W<sub>9</sub>Al (P4/mmm, tetragonal) / r²SCAN / unit-cell volume (Z = 1): 157.7 Å³